Q: What does r²SCAN give for Ti2Ta3Nb2 in C2/m?
A: The lightness (L*) is 74, the CIELAB red-green coordinate a* is 7, the CIE b* is -2 and the C*_ab is 7.

Q: What does r²SCAN give for B₂CaLi₄O₆ in #58?
A: The 1D u_rms(Li) at 298 K is 0.115 Å, the 1D u_rms(Ca) at 298 K is 0.084 Å, the 1D u_rms(B) at 298 K is 0.081 Å and the 1D u_rms(O) at 298 K is 0.093 Å.

Q: What does HSE06 give for Br₃FeLi in #40?
A: The computed lowest direct bandgap is 3.91 eV.

Task: estimate the r²SCAN result for BaCu2As2 in I4/mmm.
Answer: plasma energy ħω_p 4.3 eV, root-mean-square Fermi velocity 0.53 ×10⁶ m/s, Allen–Dynes logarithmically averaged phonon energy 6.3 meV, Allen–Dynes root-mean-square phonon frequency ω_2 10 meV, λ⟨ω²⟩ 120 meV² and phonon energy at which the cumulative electron-phonon coupling λ(ω) reaches half its total 5.8 meV

Q: What does PBEsol give for FePdSc₂ in #123?
A: The volume per atom is 15.8 Å^3/atom.

Q: What does r²SCAN+U give for HKMnO₁₀P₃ in #2?
A: The energy above hull (E_hull) is 0.0 meV/atom and the crystal density is 2.73 g/cc.

Task: estimate the r²SCAN result for Ba₂CaSr₉ in #123.
Answer: net magnetic moment μ 0.17 μB/atom

Q: What does r²SCAN+rVV10 give for a-Sn₀.₇₉Si₀.₁₃Zn₀.₀₈O₁.₉₂ (remark: a learned potential made the glass)?
A: The mass per unit volume is 5.906 g/cc, the elastic modulus (E) is 105.941 GPa, the mean cationic coordination number ⟨CN⟩ is 5.532, the average bond length is 2.024 Å and the E_form is -1.859 eV/atom.